r2SCAN+rVV10 with independent particles and HSE06's gap, at 589 nm gives tetragonal Cs2BaBr4 in I-42d, no. 122 (gap: HSE06, wavelength: 589, thickness: 500) a n at 589 nm (for ħω < direct Eg) of 1.80 and an optical birefringence at λ = 589 nm (provided ħω is below the direct bandgap) of 0.012.

r²SCAN predicts that monoclinic Li4ZnTeO6 in C2, no. 5 has a computed smallest direct gap of 3.69 eV.

GGA-PBE predicts that rhombohedral TiNb3WC5 in R3m, no. 160 has a formation energy of -0.47 eV atom⁻¹.

r²SCAN predicts that tetragonal LiPt2Ga4 in P4/mmm, no. 123 has a formation energy of -0.66 eV atom⁻¹.

GGA-PBE gives orthorhombic LaYAl2O6 in Pmn21, no. 31 a density ρ of 5.78 g/cm^3, an energy above the convex hull of competing phases of 30 meV atom⁻¹ and a cohesive energy (E_coh) of 6.67 eV atom⁻¹.

LDA gives a 2D form of trigonal PtSTe in P3m1, no. 156 (4-layer) a computed Eg of 0.00 eV.

LDA gives rhombohedral ordered Mg0.5Cd0.5Se in R3m, no. 160 an atomic volume of 26.7 Å³/atom.

GGA-PBEsol predicts that orthorhombic PbBi2ZrO6 in Pmm2, no. 25 has an atomic volume of 17.2 Å³/atom.

r²SCAN gives ScBeAlC2 in P2/m a magnetic moment per atom of 0.00 μB/atom.

PBEsol+DMFT at 600 K predicts that rhombohedral GaCr(BO3)2 in R-3, no. 148 (double counting: following, kelvin: 600) has a magnetic-ion contribution to the states at the poorer edge of the DMFT gap (0 if there is no gap or a wide band sets it) of 71 % and an average long-lived magnetic moment of the Cr atoms from DMFT of 3.0 μ_B.

a fit to the RPA's screening (on r2SCAN's bands) gives PCl3 in P-1 a range-separation parameter μ of 1.26 Å⁻¹.

r²SCAN gives rhombohedral Ag2YBiS4 in R-3m, no. 166 a magnetic moment per atom of 0.00 μB/atom.